YGaSe2 (R-3m)
functional: DFT (PBEsol)
shear modulus (VRH average): 29.10 GPa
aggregate Young's modulus Y (VRH): 71.20 GPa
stiffness matrix element C11: 80.02 GPa
stiffness matrix element C12: 19.36 GPa
stiffness matrix element C13: 28.08 GPa
stiffness matrix element C33: 75.17 GPa

ZrNb3CN3 (Amm2)
functional: PET-OMAD-S (machine-learned potential)
shear modulus (VRH average): 143.4 GPa
aggregate Young's modulus Y (VRH): 364.7 GPa
VRH Poisson's ratio: 0.271
polycrystalline P-wave velocity: 7.559 km/s
polycrystalline transverse sound velocity: 4.236 km/s
Debye temperature from elastic constants: 631.0 K

Ca2MgNi2 (Immm)
functional: PET-OMat-S (machine-learned potential)
shear modulus (VRH average): 25.05 GPa
aggregate Young's modulus Y (VRH): 64.37 GPa
VRH Poisson's ratio: 0.285
polycrystalline P-wave velocity: 4.860 km/s
polycrystalline transverse sound velocity: 2.665 km/s
Debye temperature from elastic constants: 321.2 K

WMnCrAl (F$\bar{4}$3m, No. 216)
functional: MACE-MPA-0 (machine-learned potential)
shear modulus (VRH average): 93.27 GPa
aggregate Young's modulus Y (VRH): 243.5 GPa
stiffness matrix element C11: 313.2 GPa
stiffness matrix element C12: 156.6 GPa
stiffness matrix element C44: 104.8 GPa
VRH Poisson's ratio: 0.306

PdAu$_2$In$_6$ (C2/c, No. 15)
functional: PET-OMat-S (machine-learned potential)
shear modulus (VRH average): 23.49 GPa
aggregate Young's modulus Y (VRH): 62.20 GPa
frequency of the highest optical mode at Γ in the computed cell: 154.0 1/cm
relative energy vs. Immm ordering: 0.060 meV per atom
VRH Poisson's ratio: 0.324
polycrystalline P-wave velocity: 3.143 km/s

Ga$_2$RuIr (Fm$\bar{3}$m, No. 225)
functional: MACE-MPA-0 (machine-learned potential)
shear modulus (VRH average): 91.24 GPa
aggregate Young's modulus Y (VRH): 241.4 GPa
stiffness matrix element C11: 359.2 GPa
stiffness matrix element C12: 161.4 GPa
stiffness matrix element C44: 86.46 GPa
VRH Poisson's ratio: 0.323

AgCuF$_6$ (P312, No. 149)
functional: SevenNet-l3i5 (machine-learned potential)
shear modulus (VRH average): 19.33 GPa
aggregate Young's modulus Y (VRH): 51.57 GPa
stiffness matrix element C11: 69.57 GPa
stiffness matrix element C12: 37.06 GPa
stiffness matrix element C13: 43.19 GPa
stiffness matrix element C33: 85.15 GPa

MgLa$_2$HfO$_6$ (R3, No. 146)
functional: MACE-MPA-0 (machine-learned potential)
shear modulus (VRH average): 63.93 GPa
aggregate Young's modulus Y (VRH): 159.2 GPa
stiffness matrix element C11: 245.6 GPa
stiffness matrix element C12: 110.9 GPa
stiffness matrix element C13: 52.14 GPa
stiffness matrix element C33: 112.2 GPa

AsP$_3$ (P$\bar{1}$, No. 2)
functional: rVV10
shear modulus (VRH average): 18.81 GPa
aggregate Young's modulus Y (VRH): 47.43 GPa
ΔE$_{mix}$ vs. Cmce P and Cmce As: 20.76 meV per atom
VRH Poisson's ratio: 0.261

Au$_3$Ag$_7$ (C2/m, No. 12)
functional: PET-OMAD-S (machine-learned potential)
shear modulus (VRH average): 40.02 GPa
aggregate Young's modulus Y (VRH): 108.5 GPa
VRH Poisson's ratio: 0.356
polycrystalline P-wave velocity: 3.653 km/s
polycrystalline transverse sound velocity: 1.728 km/s
Debye temperature from elastic constants: 226.6 K

LuSnO (P4/nmm, No. 129)
functional: MACE-MPA-0 (machine-learned potential)
shear modulus (VRH average): 26.88 GPa
aggregate Young's modulus Y (VRH): 71.97 GPa
stiffness matrix element C11: 112.9 GPa
stiffness matrix element C12: 40.90 GPa
stiffness matrix element C13: 59.54 GPa
stiffness matrix element C33: 133.2 GPa

KSrSb (P4/nmm, No. 129)
functional: DFT (PBEsol)
shear modulus (VRH average): 6.06 GPa
aggregate Young's modulus Y (VRH): 16.16 GPa
stiffness matrix element C11: 30.06 GPa
stiffness matrix element C12: 2.59 GPa
stiffness matrix element C13: 13.43 GPa

ScPdGa (P$\bar{6}$m2, No. 187)
functional: MACE-MPA-0 (machine-learned potential)
shear modulus (VRH average): 30.84 GPa
aggregate Young's modulus Y (VRH): 83.27 GPa
stiffness matrix element C11: 169.0 GPa
stiffness matrix element C12: 118.4 GPa
stiffness matrix element C13: 50.67 GPa
stiffness matrix element C33: 109.6 GPa

ordered In$_{2.5}$Ga$_{0.5}$Te$_2$ (C2/m, No. 12)
functional: MACE-MPA-0 (machine-learned potential)
shear modulus (VRH average): 14.49 GPa
aggregate Young's modulus Y (VRH): 36.24 GPa
frequency of the highest optical mode at Γ in the computed cell: 107.2 1/cm
formation energy referenced to the R$\bar{3}$m phases of In$_3$Te$_2$ and Ga$_3$Te$_2$: 4.645 meV per atom
VRH Poisson's ratio: 0.251
polycrystalline P-wave velocity: 2.648 km/s

Co$_4$Ni$_3$Ir (P2/m, No. 10)
functional: SevenNet-l3i5 (machine-learned potential)
shear modulus (VRH average): 99.43 GPa
aggregate Young's modulus Y (VRH): 259.6 GPa
VRH Poisson's ratio: 0.305
polycrystalline P-wave velocity: 5.667 km/s
polycrystalline transverse sound velocity: 3.000 km/s
Debye temperature from elastic constants: 444.2 K